Calculated properties

1. CrHgO2 in R-3m: TM (remark: another spin order may be lower) total spin moment per formula unit 2.46 μB
2. manganese monophosphide (MnP) in #194: AM05 (remark: doubtful: it relaxed to a cell whose proportions differ from the given one's by over 8%; other calculations of this phase find no net moment) total spin moment per formula unit 1.01 μB
3. MgRh6Ge3P in #187: r2SCAN meta-GGA total spin moment per formula unit 0.00 μB
4. TaPt2B (tantalum platinum boride) in #194: r2SCAN meta-GGA total spin moment per formula unit 0.00 μB
5. Cr4P3 (chromium phosphide) in #12: r2SCAN meta-GGA total spin moment per formula unit 0.00 μB
6. Rb2LiFe3F12 (rubidium lithium iron fluoride) in #12: PBE+U (remark: another spin order may be lower) total spin moment per formula unit 5.00 μB
7. PaO2F in #62: r2SCAN meta-GGA total spin moment per formula unit 0.00 μB
8. Tl2PbS2 (thallium lead sulfide) in #166: r2SCAN+rVV10 total spin moment per formula unit 0.00 μB
9. Ti9O in P-1: DFT (PBE) total spin moment per formula unit 0.00 μB
10. KSi2O4(OH) in C2/m: r2SCAN meta-GGA total spin moment per formula unit 0.00 μB
11. rhombohedral BiAlO3 in #161: r2SCAN+rVV10 total spin moment per formula unit 0.00 μB
12. Sr2Pt in Pnma: r2SCAN meta-GGA total spin moment per formula unit 0.00 μB
13. PbB6O4N4 in #5: r2SCAN meta-GGA total spin moment per formula unit 0.00 μB
14. MnNiAl2 intermetallic in #123: DFT (PBE) total spin moment per formula unit 2.15 μB
15. Fr2MoAgBr6 (francium molybdenum silver bromide) in #225: DFT (PBEsol) (remark: another spin order may be lower) total spin moment per formula unit 3.0 μB
16. zinc orthosilicate phase II: r2SCAN meta-GGA total spin moment per formula unit 0.00 μB
17. Sc2NbVO7 (scandium niobium vanadium oxide) in #8: AM05+U (remark: another spin order may be lower) total spin moment per formula unit 2.00 μB
18. CaCu5-type YNi5: revPBE total spin moment per formula unit 1.37 μB
19. VIn2AlO6 (vanadium indium aluminum oxide) in #146: LAK (remark: other calculations of this phase find no net moment) total spin moment per formula unit 2.0 μB
20. LiCuSe (lithium copper selenide) in #29: r2SCAN meta-GGA total spin moment per formula unit 0.00 μB
21. Ti2SiCrC4 in #156: DFT (PBEsol) (remark: another spin order may be lower) total spin moment per formula unit 1.63 μB
22. Ba3NiTe4 (barium nickel telluride) in #47: r2SCAN meta-GGA (remark: the magnetic order is undecided) total spin moment per formula unit 0.52 μB
23. Ti2FeIr intermetallic in #123: mBEEF total spin moment per formula unit 0.75 μB
24. Al4Si13C15PN3 in #143: r2SCAN meta-GGA total spin moment per formula unit 0.00 μB
25. KLuHgTe3 in Cmcm: r2SCAN meta-GGA total spin moment per formula unit 0.00 μB
26. MgZn3Ti2O8 (magnesium zinc titanium oxide) in #15: r2SCAN meta-GGA total spin moment per formula unit 0.00 μB
27. Bi2PoO2 in #139: r2SCAN+rVV10 total spin moment per formula unit 0.00 μB
28. Hf3Zr2N4 (hafnium zirconium nitride) in #12: r2SCAN meta-GGA total spin moment per formula unit 0.00 μB
29. NaBaBi intermetallic in #189: r2SCAN meta-GGA total spin moment per formula unit 0.00 μB
30. Na2FeAlO4 in I-4: r2SCAN+U total spin moment per formula unit 5.00 μB
31. NbMnCo2 intermetallic in #123: r2SCAN meta-GGA total spin moment per formula unit 6.05 μB
32. K2TiF5 (potassium titanium fluoride) in #47: r2SCAN+U total spin moment per formula unit 0.00 μB